First-principles data

Calculations on TiZnIn2 in P4/mmm, no. 123 with optB86b-vdW yield a volume of the unit cell of 74.26 Å³, a number of formula units Z of 1 and a volume per atom of 18.56 Å³.